Computed values

We ran r2SCAN meta-GGA on a (0001)-oriented surface of N1 S1 Y2 (space group R-3m, rhombohedral) (terminated by a half layer of S over Y) and found that its γ_surf is 1.6 J/m².

When a (20-21)-oriented surface of Hf1 Se1 (space group P-6m2, hexagonal) is calculated with r2SCAN meta-GGA, the γ_surf is 1.6 J/m².

We ran r2SCAN meta-GGA on the (132) surface of Mg2CdS3 (space group Fdd2) and found that its γ_surf is 0.6 J/m².

When a (321)-oriented surface of Hg1 Zr3 (space group Pm-3n, cubic) is calculated with r2SCAN meta-GGA, the γ_surf is 1.9 J/m².

When a (100)-oriented surface of Br4 Ca1 Tl2 (space group C2/m, monoclinic) (d_slab = 12.2 Å) is calculated with HSE06 hybrid DFT, the γ_surf is 0.1 J/m².

When the (11-20) surface of Cd3ZnS4 (space group R3m) (10.1 Å film) is calculated with DFT (PBEsol), the γ_surf is 0.4 J/m².

We ran r2SCAN meta-GGA on a (11-23)-oriented surface of Mg1 Ni16 Sr2 (space group R3m, rhombohedral) and found that its γ_surf is 1.6 J/m².

When the (100) surface of Ga15PN16 (space group Im-3m) is calculated with r2SCAN meta-GGA, the γ_surf is 0.8 J/m².

When a (0001)-oriented surface of Ni4 O9 Ta2 (space group P-3c1, trigonal) is calculated with r2SCAN meta-GGA, the γ_surf is 1.2 J/m².

When a (121)-oriented surface of orthorhombic YNiO3 perovskite (terminated by 4 O over O) is calculated with r2SCAN meta-GGA, the γ_surf is 1.4 J/m².

We ran r2SCAN+rVV10 on a (001)-oriented surface of Ge1 Hg1 Li1 Na1 (space group P2_1/m, monoclinic) and found that its γ_surf is 0.5 J/m².

We ran DFT (PBEsol) on a (11-20)-oriented surface of Br6 Cs1 Ge1 Sb1 (space group P312, trigonal) (d_slab = 10.8 Å) and found that its γ_surf is 0.1 J/m².

When a (111)-oriented surface of Al1 Hf1 Si1 Zr1 (space group Amm2, orthorhombic) is calculated with DFT (PBEsol), the γ_surf is 1.9 J/m².

We ran r2SCAN+rVV10 on a (100)-oriented surface of As2 La3 O1 (space group Pnma, orthorhombic) and found that its γ_surf is 1.1 J/m².

When a (010)-oriented surface of Al5 Co1 Mn1 (space group Cmcm, orthorhombic) is calculated with r2SCAN meta-GGA, the γ_surf is 1.5 J/m².

We ran PET-OMat-S (machine-learned potential) on the (11-20) surface of InGa4P5 (space group R3m) (5.9 Å film) and found that its γ_surf is 0.7 J/m².

We ran r2SCAN+rVV10 on the (103) surface of CdGa2SnAs4 (space group I-42m) and found that its γ_surf is 0.8 J/m².

We ran DFT (PBEsol) on a (100)-oriented surface of Co1 Fe1 Pd2 (space group I4/mmm, tetragonal) (d_slab = 5.6 Å) and found that its γ_surf is 2.2 J/m².

When the (010) surface of Ni7Al3 (space group C2/m) (3.6 Å film) is calculated with HSE06 hybrid DFT (remark: doubtful: it includes the strain energy of another functional's geometry), the γ_surf is 2.2 J/m².

We ran r2SCAN meta-GGA on a (211)-oriented surface of ordered LiSn0.5Si0.5S2 (space group I-42m, tetragonal) and found that its γ_surf is 0.4 J/m².

We ran r2SCAN meta-GGA on a (021)-oriented surface of monazite-type CaSO4 (space group P2_1/c, monoclinic) and found that its γ_surf is 0.5 J/m².

We ran r2SCAN+U on the (11-20) surface of WMoO3 (space group R3c) and found that its γ_surf is 1.8 J/m².

We ran r2SCAN meta-GGA on a (001)-oriented surface of double perovskite Sr2FeMoO6 (space group I4/m, tetragonal) (terminated by a half layer of Sr2O2 over FeMoO4) and found that its γ_surf is 1.2 J/m².

When a (100)-oriented surface of La1 O6 Ru2 Sr1 (space group Pmn2_1, orthorhombic) is calculated with r2SCAN meta-GGA, the γ_surf is 1.4 J/m².

When a (110)-oriented surface of Cl20 H20 K1 N5 Ta6 (space group Cm, monoclinic) is calculated with r2SCAN meta-GGA, the γ_surf is 0.1 J/m².

We ran r2SCAN meta-GGA on a (111)-oriented surface of O1 Pr1 S1 (space group Cmce, orthorhombic) and found that its γ_surf is 0.9 J/m².

When a (011)-oriented surface of Cl1 K3 Se2 Te1 (space group Amm2, orthorhombic) is calculated with r2SCAN+rVV10 (remark: may be polar), the γ_surf is 0.3 J/m².

We ran r2SCAN+rVV10 on a (01-11)-oriented surface of Ac2 O2 Se1 (space group P-3m1, trigonal) and found that its γ_surf is 0.7 J/m².

We ran r2SCAN meta-GGA on a (100)-oriented surface of Be1 S3 Si1 (space group P4_2/mcm, tetragonal) (remark: may be polar) and found that its γ_surf is 0.9 J/m².

When a (0001)-oriented surface of Ir1 Rb1 S2 (space group R-3m, rhombohedral) is calculated with r2SCAN meta-GGA (remark: may be polar), the γ_surf is 1.2 J/m².

When a (100)-oriented surface of Ge1 Mg6 O8 (space group Fm-3m, cubic) is calculated with r2SCAN meta-GGA, the γ_surf is 1.1 J/m².

We ran r2SCAN meta-GGA on the (111) surface of Ga4GeS4 (space group Pa-3) (remark: may be polar) and found that its γ_surf is 0.8 J/m².